Formula & Space group & Theory & Result \\
\hline
ScRhSi & No. 62 & PBEsol & conventional cell volume 187.2 Å³; number of atoms in the cell 12; volume per atom 15.60 Å³ \\
SrZr2NbN5 & Pbca & r2SCAN & conventional cell volume 950.4 Å³; number of formula units Z 8 \\
NiTcSi$_{14}$N$_{32}$ & No. 2 & r2SCAN & unit-cell volume (48 atoms) 359.5 Å³ \\
CsB$_{3}$Br$_{3}$ & No. 225 & PBE & conventional cell volume (Z = 8) 1727 Å³; volume per atom 30.84 Å³ \\
sylvite (KCl) & - & r2SCAN & volume of the conventional unit cell 249.2 Å³; number of formula units Z 4 \\
CrMoAs2 & Pmc21 & CHGNet 0.3.0 (machine-learned potential) & unit cell volume (Z = 2) 128.2 Å³ \\
NaSr2Cd2Bi4 & C2/m & LDA & unit cell volume (Z = 2) 528.3 Å³; volume per atom 29.35 Å³ \\
WMoS$_{2}$Te$_{2}$ & No. 8 & rev-vdW-DF2 & cell volume 266.3 Å³; number of formula units Z 2 \\
fersmite (CaNb$_{2}$O$_{6}$) & - & LAK & unit-cell volume (Z = 4) 461.9 Å³; volume per atom 12.83 Å³ \\
V$_{5}$Fe$_{2}$Ru & No. 65 & PET-OMat-S (machine-learned potential) & cell volume (Z = 2) 202.1 Å³; volume per atom 12.63 Å³ \\
Ga$_{4}$NP$_{3}$ & No. 160 & PET-OMAD-S (machine-learned potential) & volume of the unit cell (hexagonal axes) 427.3 Å³; number of atoms in the cell 24; volume per atom 17.80 Å³ \\
As2STe2 & R3m & LDA & unit cell volume (hexagonal axes) 357.4 Å³; number of atoms in the cell 15 \\
Cs$_{2}$PoBr$_{6}$ & No. 225 & PBEsol & conventional cell volume 1319 Å³; number of formula units Z 4 \\
RbY2TlS4 & P-6m2 & BEEF-vdW & unit cell volume 219.9 Å³; number of atoms in the cell 8; volume per atom 27.49 Å³ \\
LuAl$_{2}$Si$_{2}$ & No. 164 & PET-OMat-S (machine-learned potential) & unit cell volume 97.53 Å³; number of atoms in the cell 5 \\
Au4CuIn & Cmmm & PET-OMat-S (machine-learned potential) & volume of the unit cell 213.4 Å³; number of atoms in the cell 12 \\
Cd6S3Se2Te & P3m1 & HSE06 & unit cell volume 338.5 Å³; number of atoms in the cell 12; volume per atom 28.21 Å³ \\
Tb$_{7}$Cu$_{3}$Te$_{12}$ & No. 1 & r2SCAN+rVV10 & unit cell volume 675.2 Å³; number of formula units Z 1 \\
YSc2InN4 & I4/mmm & PET-OMAD-S (machine-learned potential) & volume of the conventional unit cell (Z = 2) 197.7 Å³ \\
Bi$_{3}$SbW$_{2}$O$_{12}$ & No. 8 & PET-OMAD-S (machine-learned potential) & unit-cell volume 487.8 Å³; number of formula units Z 2 \\
RbAg$_{2}$Cl$_{3}$ & No. 71 & LDA & unit cell volume (Z = 2) 289.5 Å³ \\
In$_{4}$SbAs$_{3}$ & No. 215 & r2SCAN+D4 & unit cell volume 238.7 Å³; number of formula units Z 1 \\
Ni16Ti7SiO32 & P-43m & HSE06 & volume of the conventional unit cell 571.2 Å³; number of formula units Z 1; volume per atom 10.20 Å³ \\
La$_{2}$PdIrO$_{6}$ & No. 14 & r2SCAN & volume of the unit cell 261.0 Å³; number of formula units Z 2 \\
Ti$_{2}$TaGe$_{3}$ & No. 65 & r2SCAN & unit cell volume (Z = 2) 194.7 Å³ \\
ScCu2AlO4 & C2/m & SevenNet-0+D3(BJ) (machine-learned potential) & volume of the unit cell (Z = 2) 181.6 Å³; volume per atom 11.35 Å³ \\
Rb$_{3}$BP$_{2}$ & No. 71 & r2SCAN+rVV10 & cell volume (Z = 2) 387.2 Å³ \\
LiMgGa & No. 62 & r2SCAN & cell volume 209.6 Å³; number of atoms in the cell 12 \\
La$_{6}$Rh$_{2}$C & No. 14 & r2SCAN & cell volume V 509.0 Å³; number of atoms in the cell 18 \\
Hf2NbAlC4 & Pmmm & PET-OMAD-S (machine-learned potential) & cell volume 91.43 Å³; number of atoms in the cell 8 \\
TaNb$_{5}$P$_{6}$ & No. 8 & PET-MAD-S 1.6 (machine-learned potential) & unit cell volume 382.6 Å³; number of atoms in the cell 24; volume per atom 15.94 Å³ \\
Y$_{3}$Ga$_{7}$ & No. 65 & PBEsol & cell volume V (20 atoms) 389.2 Å³ \\